DFT results

RhTi3S6 (R-3) by r2SCAN → elastic tensor component C11 171 GPa, elastic tensor component C12 44.0 GPa, elastic tensor component C13 50.1 GPa, elastic tensor component C33 155 GPa, elastic tensor component C44 58.3 GPa, elastic tensor component C14 -1.1 GPa
Rb3Cd2Cl4F3 (Imm2) by r²SCAN+rVV10 → average atomic basin volume of rubidium from Bader analysis 26.9 Å3, average atomic basin volume of cadmium from Bader analysis 14.8 Å3, average atomic basin volume of chlorine from Bader analysis 32.3 Å3, average atomic basin volume of fluorine from Bader analysis 16.6 Å3
K2NaCdF6 (I4/m), Al substituting for Cd, 1 in 4 by r2SCAN → lattice parameter along the a axis 5.931 Å, c-axis length 8.577 Å, ⟨dNN⟩ (dopant site, 6-fold coordination) 1.828 Å, change in average atomic volume -3.494 %
Ga4TiO8 (C2/m), +4.5% shear strain between [001] and [010] by r2SCAN → theoretical lowest direct band-gap energy E_dir 2.984 eV